First-principles data

RuTi2Si2 (#127), -2.4% uniaxial strain along [100], other dimensions held | PET-OMAD-S (machine-learned potential) | elastic strain energy: 6.999 meV atom⁻¹ | uniaxial stress σ (positive in tension): -6.608 GPa
rutile-type ruthenium oxide, +3.38% shear strain between [100] and [001] | GFN1-xTB (tight binding) | elastic strain energy: 2.785 meV atom⁻¹ | shear stress σ_s: 2.474 GPa
niobium gallium carbide MAX phase, +0.8% biaxial strain in the (10-10) plane | CHGNet 0.3.0 (machine-learned potential) | elastic strain energy: 0.522 meV atom⁻¹ | average in-plane normal stress (+ tensile, − compressive): 0.710 GPa
pyrochlore lutetium titanate (#227), +0.5% uniaxial strain along [001] | PET-OMAD-S+D3(BJ) (machine-learned potential) | elastic strain energy: 0.288 meV atom⁻¹ | uniaxial stress σ (positive in tension): 1.632 GPa
Ag3As11 (#8), -1% biaxial strain in the (001) plane | r²SCAN | elastic strain energy: 1.105 meV atom⁻¹
SnCaTe2 (#123), -3% biaxial strain in the (001) plane | r²SCAN | elastic strain energy: 23.64 meV atom⁻¹ | average in-plane normal stress (+ tensile, − compressive): -4.165 GPa
InBiO4 (Cmmm), +0.75% biaxial strain in the (001) plane | r²SCAN | elastic strain energy: 1.082 meV atom⁻¹ | average in-plane normal stress (+ tensile, − compressive): 1.714 GPa
chalcopyrite BeGeN2, +0.8% biaxial strain in the (100) plane | PBEsol | elastic strain energy: 1.053 meV atom⁻¹ | average in-plane normal stress (+ tensile, − compressive): 2.674 GPa
InSiTe3 (#162), -0.5% biaxial strain in the (0001) plane | rev-vdW-DF2 | elastic strain energy: 0.460 meV atom⁻¹ | average in-plane normal stress (+ tensile, − compressive): -0.445 GPa
stannite ZnCu2SiTe4, -1.2% biaxial strain in the (100) plane | PET-OMat-S+D3(BJ) (machine-learned potential) | elastic strain energy: 1.696 meV atom⁻¹ | average in-plane normal stress (+ tensile, − compressive): -0.869 GPa
AlFe2Ti (#123), -2.25% biaxial strain in the (100) plane, other dimensions held | PET-OMat-S (machine-learned potential) | elastic strain energy: 15.86 meV atom⁻¹ | average in-plane normal stress (+ tensile, − compressive): -9.740 GPa
ThTeF2 (#59), -2.4% uniaxial strain along [001] | PET-OMat-S (machine-learned potential) | elastic strain energy: 2.450 meV atom⁻¹ | uniaxial stress σ (positive in tension): -1.716 GPa
TiZrGe2O8 (#82), +1.2% biaxial strain in the (001) plane | rigid-ion Morse (force field) | elastic strain energy: 5.321 meV atom⁻¹ | average in-plane normal stress (+ tensile, − compressive): 6.559 GPa
K3SbO4 (#218), -4.5% biaxial strain in the (001) plane, other dimensions held | HSE06 (remark: doubtful: two programs disagree under PBEsol) | elastic strain energy: 25.76 meV atom⁻¹
Co4P4SeS3 (#146), -1.2% biaxial strain in the (10-10) plane | MACE-MPA-0+D3(BJ) (machine-learned potential) | elastic strain energy: 4.239 meV atom⁻¹ | average in-plane normal stress (+ tensile, − compressive): -4.289 GPa
GeS2 (I-42d), -2.4% uniaxial strain along [110] | r²SCAN | elastic strain energy: 1.100 meV atom⁻¹ | uniaxial stress σ (positive in tension): -0.509 GPa